First-principles data

linear response in r2SCAN run on Hg2LuY (Fm-3m, No. 225) finished: r2SCAN electron-phonon coupling strength = 0.50
linear response in r2SCAN run on NaCl-type AsZr finished: r2SCAN electron-phonon coupling strength = 0.91
linear response in r2SCAN run on Ac4Bi3Po (Pm-3m, No. 221) finished: r2SCAN electron-phonon coupling strength = 0.19
linear response in r2SCAN run on AlGaSi4Y3 (P3m1, No. 156) finished: r2SCAN electron-phonon coupling strength = 0.71